Bi1 Cd1 Cl1 O2 [#11] by HSE06 hybrid DFT => unit cell volume (Z = 2) 195.7 Å³
Cu2 In1 [#160] by r2SCAN+D3(BJ)-ATM => conventional cell volume (hexagonal axes) 138.0 Å³, number of atoms in the cell 9, volume per atom 15.33 Å³